Compound  Space group  Functional  Remark  Result
amorphous Zr54Al46 oxide  -  r2SCAN+rVV10  a learned potential made the glass  density 4.572 g/cm³; Young's modulus 142.822 GPa; mean coordination of the cations 5.648; mean bond length 2.011 Å; formation energy -3.468 eV/atom
YMnFeGe2  I-4m2, tetragonal  r²SCAN  -  shear modulus 64.8 GPa; Young's modulus 159 GPa; Poisson ratio 0.23; density 6.66 g/cm³; hydrostatic bulk modulus 96.4 GPa; universal anisotropy index 0.11
SrLaMo  I4/mmm, tetragonal  r²SCAN  -  largest atomic moment 0.15 μB; magnetisation 0.02 T; size of the spin polarisation at Fermi level 4 %
Y2In on ZnO(000-1)  -  r²SCAN  -  interface energy -7.07 J/m²